First-principles data

[DFT-PBEsol] CaTlSbCl6 (P312, #149): unit cell volume = 284.3 Å³, number of formula units Z = 1
[MACE-MPA-0 (machine-learned potential)] Zr2Mg3Ge (Pmm2, #25): cell volume V = 124.4 Å³, number of atoms in the cell = 6, volume per atom = 20.73 Å³
[SevenNet-l3i5 (machine-learned potential)] Sr2CdO3 (I4/mmm, #139): cell volume = 196.8 Å³, number of atoms in the cell = 12
[DFT-PBE] H4MnO2BrCl (Cm, #8): unit cell volume = 272.9 Å³, number of atoms in the cell = 18, volume per atom = 15.16 Å³